Simulation summary

Formula; Space group; Case; Functional; Remark; Result; observed
Au6PdBa12; R-3; -; r2SCAN; -; "plasma frequency 1.52 eV; rms electron group velocity at EF 2.25 ×10⁵ m/s; ρλ 51.2 ×10⁻¹⁶ Ω m²; lowest Drude plasma frequency 1.43 eV; max. plasma freq. 1.69 eV; best-axis ρλ 44.3 ×10⁻¹⁶ Ω m²"; -
(110)-oriented Li2SiO3 surface; Cmc21; 4.7 Å thin film; r2SCAN+D3(BJ); doubtful: it includes the strain energy of another functional's geometry; surface energy σ 1.28 J/m²; -
SnP2O7; P21/c; -; r2SCAN; -; E_form -2.23 eV/atom; -
In2BeCl4; I-42m; -; HSE06; -; calculated Eg 0.58 eV; -
Tm2NiAs2; P63/mmc; -; HSE06; -; "intrinsic conductivity per unit relaxation time (σ/τ) at T = 300 K 83 ×10¹⁸ per Ω m s; intrinsic conductivity per unit relaxation time (σ/τ) at T = 600 K 86 ×10¹⁸ per Ω m s; intrinsic conductivity per unit relaxation time (σ/τ) at T = 900 K 91 ×10¹⁸ per Ω m s"; -
(001)-oriented RhY2SrO6 surface; P21/c; outermost layer O, subsurface O and SrRh, from the bulk band edges; HSE06; -; surface ionization potential 4.39 eV; -
w-BN; -; nitrogen interstitial; r2SCAN with HSE06 band edges; -; "ZPL of the conduction-band-to-defect transition (initial charge state 0) 3.53 eV; Franck–Condon shift for electron capture at charge 0 0.66 eV; mean phonon energy of the q → q − 1 electron-capture transition with q = 0 148 meV; HR factor S, lower limit (e⁻ capture, charge state 0) 4.5; classical electron capture barrier for charge state 0 3.11 eV; luminescence band maximum for radiative capture of an electron by the defect with charge 0 2.87 eV"; -
Ge2Bi2S5; Cm; -; r2SCAN; -; E_form -0.28 eV/atom; -
Ga3Cu4; R-3; -; r2SCAN; -; "interband ε2 at 3 eV 9.6; interband ε2 at 5 eV 7.5"; -
Sn3NiF9; Cc; -; r2SCAN+U shifted to the HSE06 gap; -; "long-wavelength refractive index 1.89; high-frequency dielectric constant 3.56; long-wavelength Δn 0.295; birefringence Δn at 589 nm 1.760; energy at which direct absorption first reaches 1 per micrometre 1.62 eV"; -
IrSc4Cl4; C2/c; -; r2SCAN; -; ρλ along the worst axis 75.9 ×10⁻¹⁶ Ω m²; -
PtCoNd2O6; P21/c; -; r2SCAN+U; -; "max. phonon frequency 642 cm⁻¹; frequency of the uppermost LO branch as q → 0 633 cm⁻¹; average phonon frequency ⟨ω⟩ 319 cm⁻¹; equivalent Debye temperature for the first phonon frequency moment 612 K; largest gap in the phonon spectrum 13 cm⁻¹; zero-point energy 59.4 meV per atom"; -
SnZn2Se4; I-42m; -; r2SCAN; -; magnetic moment per atom 0.00 μ_B/atom; -
TaIn2Cl6; I4/mmm; -; r2SCAN+rVV10; -; "E_above_hull 46 meV per atom; cohesive energy (E_coh) 3.74 eV/atom; crystal density 4.37 g/cm3; formation energy with SOC -1.343 eV/atom"; -
monoclinic Ga2O3(100)/tetragonal AgAlSe2(101) heterojunction; -; -; r2SCAN+rVV10 with HSE06 band edges; -; "valence band offset ΔEv (positive if lower in the substrate) -2.67 eV; conduction band offset ΔEc (positive if lower in the substrate) -0.816 eV"; -
B4C; Cm; -; HSE06; -; E_form -0.12 eV/atom; B4C (R-3m): formation enthalpy -71.1 kJ/mol, or -0.147 eV/atom (298.15 K)
CsGaSb2; C2/c; -; HSE06; -; "calculated direct gap Eg^dir 0.83 eV; calculated Eg (with SOC) 0.53 eV; calculated lowest direct energy gap with spin–orbit effects 0.79 eV"; -
alamosite (PbSiO3); -; -; r2SCAN; -; E_form -2.37 eV/atom; formation enthalpy -273.83 kcal/mol (alamosite)
hexagonal AuSn(10-11)/tetragonal LaOBr(001) interface; -; -; r2SCAN+rVV10; this method failed a lab check: work of separation; interface separation energy 0.37 J/m²; -
C6H4Cu2N4S2; P21/c; holes; r2SCAN + spin-orbit coupling; The undoped crystal's own electrons and holes change the coefficient by 10 μV/K or more up to 10¹⁹ per cm³ at 900 K, and the second set's often at heavier doping and lower temperature too. Those values hang on the gap, and on giving electrons and holes the same relaxation time. r2SCAN usually makes a gap too narrow. HSE06 gives these bands a gap of 2.05 eV; "thermopower S with 1e+18 carriers/cm³ at 300 K 640 μV K⁻¹; thermopower S with 1e+19 carriers/cm³ at 300 K 443 μV K⁻¹; thermopower S with 1e+20 carriers/cm³ at 300 K 253 μV K⁻¹; thermopower S with 1e+21 carriers/cm³ at 300 K 101 μV K⁻¹"; -
SrTeF6; C2/m; -; r2SCAN; without LO-TO splitting; highest-frequency Γ mode without LO–TO splitting 562 cm⁻¹; -
La2CaTe4; I-42d; -; HSE06; -; "high-frequency dielectric constant 9.28; refractive index n 3.05; optical birefringence 0.023; below-gap reflectance 0.256; electronic dipole polarizability 39.3 Å³ per formula unit"; -
HfBa6O8; Fm-3m; p-type carriers; HSE06 + spin-orbit coupling; -; "thermopower S with 1e+18 carriers/cm³ at 900 K 827 μV K⁻¹; thermopower S with 1e+19 carriers/cm³ at 900 K 629 μV K⁻¹; thermopower S with 1e+20 carriers/cm³ at 900 K 431 μV K⁻¹; thermopower S with 1e+21 carriers/cm³ at 900 K 237 μV K⁻¹"; -
Cs4AuH3; Fmmm; -; SevenNet-0 (machine-learned potential); -; E_form -0.19 eV/atom; -